RhPSe in Pmn2₁, no. 31 was studied in r2SCAN, where its valence-band separation Ev1 − Ev2 equals 0.45 eV.

C₆H₆AgLiN₄ in P2₁/c, no. 14 was studied in r2SCAN+rVV10, where its valence-band separation Ev1 − Ev2 equals 0.00 eV.

Within r2SCAN+rVV10, Cs₃GeSe₃ in C2/c, no. 15 is found to have a valence-band separation Ev1 − Ev2 of 0.00 eV.

Within r2SCAN+rVV10, cubic antiperovskite K₃OI is found to have a valence-band separation Ev1 − Ev2 of 0.00 eV.

LiBaScBr6 in P-31c was studied in r2SCAN+rVV10, where its valence-band separation Ev1 − Ev2 equals 0.00 eV.

Within r2SCAN, Sr₂HfGeO₆ in P4/mmm, no. 123 is found to have a valence-band separation Ev1 − Ev2 of 0.00 eV.

Within r2SCAN+rVV10, Na4SeS in I41/amd is found to have a valence-band separation Ev1 − Ev2 of 0.00 eV.

CsYMgSe3 in P21/m was studied in r2SCAN+rVV10, where its valence-band separation Ev1 − Ev2 equals 0.03 eV.

La₂Ce₂O₅Se₂ in I4/mmm, no. 139 was studied in r2SCAN, where its valence-band separation Ev1 − Ev2 equals 0.00 eV.

ordered K₀.₅Na₀.₅MgCl₃ in C2/c, no. 15 was studied in r2SCAN+rVV10, where its valence-band separation Ev1 − Ev2 equals 0.09 eV.

Within r2SCAN, SrAg₂F₄ in C2/m, no. 12 is found to have a valence-band separation Ev1 − Ev2 of 0.38 eV.

Within r2SCAN+rVV10, C₆H₁₄ClNO₆ in P2₁, no. 4 is found to have a valence-band separation Ev1 − Ev2 of 0.00 eV.

C₃H₉N₉O₂ in P2₁, no. 4 was studied in r2SCAN+rVV10, where its valence-band separation Ev1 − Ev2 equals 0.00 eV.

Within r2SCAN, Na₂Tm₂B₂TeO₁₀ in P2₁/c, no. 14 is found to have a valence-band separation Ev1 − Ev2 of 0.00 eV.

Within r2SCAN, CsAsBrF3 in P-1 is found to have a valence-band separation Ev1 − Ev2 of 0.04 eV.

La₂CdPtO₆ in P2₁/c, no. 14 was studied in r2SCAN, where its valence-band separation Ev1 − Ev2 equals 0.00 eV.